DFT results

Q: What does r2SCAN+SOC give for BiMgO3 (space group P2_1/c, no. 14)?
A: The Seebeck coefficient α at 900 K without doping is -380 μV K⁻¹.

Q: What does r2SCAN+SOC give for BaSrAuP (space group F-43m, no. 216) (remark: The undoped crystal's own electrons and holes change the coefficient by 10 μV/K or more up to 10¹⁹ per cm³ at 900 K, and the second set's often at heavier doping and lower temperature too. Those values hang on the gap, and on giving electrons and holes the same relaxation time. r2SCAN usually makes a gap too narrow. HSE06 gives these bands a gap of 0.91 eV)?
A: The Seebeck coefficient α at 600 K without doping is -249 μV K⁻¹ and the Seebeck coefficient α at 900 K without doping is -155 μV K⁻¹.

Task: estimate the r2SCAN+SOC result for stannite AZTS (remark: The undoped crystal's own electrons and holes change the coefficient by 10 μV/K or more up to 10¹⁸ per cm³ at 600 K and up to 10¹⁹ at 900 K, and the second set's often at heavier doping and lower temperature too. Those values, of which some even have their sign reversed, hang on the gap, and on giving electrons and holes the same relaxation time. r2SCAN usually makes a gap too narrow. HSE06 gives these bands a gap of 1.34 eV).
Answer: Seebeck coefficient α at 600 K without doping -388 μV K⁻¹ and Seebeck coefficient α at 900 K without doping -265 μV K⁻¹

Q: What does HSE06+SOC give for Sc4Se5S (space group C2/m, no. 12)?
A: The thermoelectric power of the undoped crystal along its lowest-resistivity direction at 300 K is -320 μV K⁻¹, the thermoelectric power of the undoped crystal along its lowest-resistivity direction at 600 K is -197 μV K⁻¹, the thermoelectric power of the undoped crystal along its lowest-resistivity direction at 900 K is -144 μV K⁻¹, the undoped Seebeck coefficient along the second-best conducting direction at 300 K is -378 μV K⁻¹, the undoped Seebeck coefficient along the second-best conducting direction at 600 K is -241 μV K⁻¹ and the undoped Seebeck coefficient along the second-best conducting direction at 900 K is -204 μV K⁻¹.

Q: What does r2SCAN+SOC give for SrYAgTe2S (space group Cmcm, no. 63) (remark: The undoped crystal's own electrons and holes change the coefficient by 10 μV/K or more up to 10¹⁸ per cm³ at 900 K, and the second set's often at heavier doping and lower temperature too. Those values hang on the gap, and on giving electrons and holes the same relaxation time. r2SCAN usually makes a gap too narrow. HSE06 gives these bands a gap of 1.39 eV)?
A: The Seebeck coefficient α at 900 K without doping is -10 μV K⁻¹.

Q: What does r2SCAN+SOC give for GaGeSb (space group P-3m1, no. 164) (remark: The undoped crystal's own electrons and holes change the coefficient by 10 μV/K or more up to 10²⁰ per cm³ at 300 K, up to 10²⁰ at 600 K and up to 10²⁰ at 900 K, and the second set's often at heavier doping and lower temperature too. Those values hang on the overlap, and on giving electrons and holes the same relaxation time. r2SCAN can close a real gap)?
A: The Seebeck coefficient α at 900 K without doping is -1 μV K⁻¹.

Q: What does HSE06+SOC give for Sr3Al2As4 (space group C2/c, no. 15)?
A: The thermoelectric power of the undoped crystal along its lowest-resistivity direction at 900 K is 590 μV K⁻¹, the undoped Seebeck coefficient along the second-best conducting direction at 900 K is -169 μV K⁻¹ and the thermoelectric power of the undoped crystal along its least conducting principal axis at 900 K is -68 μV K⁻¹.

Q: What does r2SCAN+SOC give for YSiTe3 (space group P-31m, no. 162) (remark: The undoped crystal's own electrons and holes change the coefficient by 10 μV/K or more up to 10¹⁸ per cm³ at 900 K, and the second set's often at heavier doping and lower temperature too. Those values hang on the gap, and on giving electrons and holes the same relaxation time. r2SCAN usually makes a gap too narrow. HSE06 gives these bands a gap of 1.21 eV)?
A: The Seebeck coefficient α at 600 K without doping is -124 μV K⁻¹ and the Seebeck coefficient α at 900 K without doping is -116 μV K⁻¹.

Q: What does r2SCAN+SOC give for Aurivillius-phase BBN?
A: The intrinsic a-axis thermopower at 900 K is -816 μV K⁻¹.

Task: estimate the HSE06+SOC result for Sr4AsNTe (space group Cmcm).
Answer: Seebeck coefficient α at 600 K without doping -252 μV K⁻¹ and Seebeck coefficient α at 900 K without doping -172 μV K⁻¹

Task: estimate the HSE06+SOC result for α-SnS (space group Pnma).
Answer: Seebeck coefficient α at 600 K without doping -368 μV K⁻¹ and Seebeck coefficient α at 900 K without doping -258 μV K⁻¹

Task: estimate the r2SCAN+SOC result for Y3NTe3 (space group P2_1/c, no. 14).
Answer: thermoelectric power of the undoped crystal along its lowest-resistivity direction at 900 K 438 μV K⁻¹, undoped Seebeck coefficient along the second-best conducting direction at 900 K 223 μV K⁻¹ and thermoelectric power of the undoped crystal along its least conducting principal axis at 900 K 305 μV K⁻¹